Task: estimate the r2SCAN+rVV10 result for BiF5 [I4/m].
Answer: unit cell volume (Z = 2) 168.5 Å³ and volume per atom 14.04 Å³

Task: estimate the OFR2 result for orthorhombic InPt₂CdBa [F222].
Answer: unit cell volume 469.4 Å³ and number of atoms in the cell 20

Task: estimate the DFT (PBEsol) result for monoclinic Bi₄As₂Se₃O [Cm].
Answer: unit cell volume 515.3 Å³, number of formula units Z 2 and volume per atom 25.77 Å³

Q: What does PET-OMat-S (machine-learned potential) give for rhombohedral lanthanum ferrite [R3̄c]?
A: The unit cell volume (hexagonal axes, 30 atoms) is 375.3 Å³.

Task: estimate the r2SCAN meta-GGA result for tetragonal IrNi₂Zr [P4/mmm].
Answer: unit cell volume 55.28 Å³ and number of formula units Z 1

Task: estimate the DFT (PBEsol) result for Ta3W [R-3m].
Answer: unit cell volume (hexagonal axes) 204.6 Å³, number of atoms in the cell 12 and volume per atom 17.05 Å³

Q: What does MACE-MPA-0 (machine-learned potential) give for tetragonal Sn₃Sr₄O₁₀ [I4/mmm]?
A: The unit cell volume is 491.4 Å³, the number of atoms in the cell is 34 and the volume per atom is 14.45 Å³.

Q: What does r2SCAN meta-GGA give for tetragonal V₂TiGe₂ [P4/mbm]?
A: The unit cell volume (Z = 2) is 145.2 Å³.

Task: estimate the r2SCAN meta-GGA result for monoclinic IrInO₄ [P2₁/c].
Answer: unit cell volume 141.1 Å³, number of formula units Z 2 and volume per atom 11.76 Å³

Q: What does r2SCAN+rVV10 give for monoclinic Hf₆BaN₈ [P2/c]?
A: The unit cell volume is 422.1 Å³ and the number of atoms in the cell is 30.

Task: estimate the r2SCAN+rVV10 result for trigonal Ti₂MnS₆ [P3̄m1].
Answer: unit cell volume (9 atoms) 170.3 Å³

Task: estimate the r2SCAN+rVV10 result for tetragonal Ga₄GeAs₂Te [I4̄2m].
Answer: unit cell volume (Z = 2) 388.2 Å³

Q: What does PET-OMAD-S (machine-learned potential) give for monoclinic zirconium disulfide [C2/m]?
A: The unit cell volume (18 atoms) is 397.2 Å³.

Task: estimate the PBE+D3(BJ) result for trigonal ReTaS₂Se₂ [P3m1].
Answer: unit cell volume (12 atoms) 228.4 Å³ and volume per atom 19.03 Å³

Task: estimate the r2SCAN+rVV10 result for Rb3TlI4 [R-3m].
Answer: unit cell volume (hexagonal axes, Z = 3) 1128 Å³

Task: estimate the HSEsol result for hexagonal BaLiSb [P6̄m2].
Answer: unit cell volume (Z = 1) 92.85 Å³ and volume per atom 30.95 Å³

Q: What does DFT (PBEsol) give for Hf2Ir2Co2InGa [I-4]?
A: The unit cell volume is 490.2 Å³ and the number of formula units Z is 4.

Task: estimate the PET-OMat-S (machine-learned potential) result for trigonal MgCd₅S₂Se₄ [P3m1].
Answer: unit cell volume (12 atoms) 337.6 Å³

Task: estimate the PET-MAD-S 1.6 (machine-learned potential) result for WC-type tantalum nitride.
Answer: unit cell volume (2 atoms) 21.47 Å³

Task: estimate the PBE+D3(BJ) result for hexagonal ordered W₀.₂₅Mo₀.₇₅S₂ [P6̄m2].
Answer: unit cell volume (12 atoms) 207.6 Å³ and volume per atom 17.30 Å³

Q: What does PBE+D3(BJ) give for trigonal HfSeTe [P3m1]?
A: The unit cell volume is 79.25 Å³ and the number of atoms in the cell is 3.

Q: What does HSE06 hybrid DFT give for Cd2SnS4 [I-4]?
A: The unit cell volume (Z = 2) is 366.6 Å³ and the volume per atom is 26.19 Å³.

Task: estimate the PET-OMat-S (machine-learned potential) result for monoclinic Cu₆STeCl₂ [C2].
Answer: unit cell volume (Z = 2) 368.6 Å³

Task: estimate the DFT (PBEsol) result for trigonal ordered Mg₀.₂₅Zn₀.₇₅O [P3m1].
Answer: unit cell volume 94.50 Å³ and number of atoms in the cell 8